First-principles data

Compound	Symmetry	System	Theory	Remark	Result
K<sub>6</sub>Au<sub>2</sub>HgO	C2/m	-	r2SCAN	-	field gradient Vzz (O) 2.45 ×10²¹ V/m²; field gradient's asymmetry (O) 0.59; quadrupole coupling size (O) 1.52 MHz; highest NQR line (O) 0.429 MHz
Tl<sub>2</sub>MoCl<sub>6</sub>	Fm-3m	-	PBEsol	-	volume 25.3 Å³ per atom
ordered LaSe<sub>0.75</sub>S<sub>0.25</sub>	Pm-3m	-	r²SCAN+rVV10	-	density 6.24 g/cm³; energy above competing phases 16 meV/atom; cohesive energy 5.82 eV/atom; states at Fermi level 0.61 per eV per atom
RbBe<sub>2</sub>F<sub>5</sub>	C2	-	r2SCAN	-	calculated band gap 8.22 eV
YMn2Al10	Cmcm	-	r2SCAN	-	net magnetic moment 0.00 μB per atom
RbP<sub>4</sub>N<sub>7</sub>	Pnma	-	r2SCAN	-	mean electron effective mass 0.88 electron masses
Y2Au3Al6	P-62m	-	r2SCAN	-	states at Fermi level with spin-orbit coupling 0.47 per eV per atom
Sc<sub>6</sub>SiS<sub>4</sub>	Cmcm	-	r2SCAN	-	volume 18.6 Å³ per atom
MgP<sub>2</sub>	Pna2<sub>1</sub>	Ti substituting for P	the study of a defect (r²SCAN, along one configuration coordinate)	-	width of the defect's emission band at half its height, at 300 K 0.27 eV; defect's Huang-Rhys factor 8.3
HfSeS	P3m1	Cl substituting for S	a hydrogen-like model (on r²SCAN+rVV10's band mass)	a hydrogen-like estimate	dopant donor level below the conduction-band bottom 0.02 eV; defect's deepest level, from the nearer band edge 0.02 eV
InPSe3S	P1	-	r²SCAN+rVV10	-	energy above hull 23 meV/atom; cohesive energy 3.28 eV/atom; density 4.28 g/cm³
Nb<sub>2</sub>WSe<sub>2</sub>S<sub>4</sub>	Cm	-	r²SCAN+rVV10	-	elastic constant (C11) 190 GPa; elastic constant (C12) 54.4 GPa; elastic constant (C13) 11.2 GPa; elastic constant (C22) 194 GPa; elastic constant (C23) 10.3 GPa; elastic constant (C33) 50.2 GPa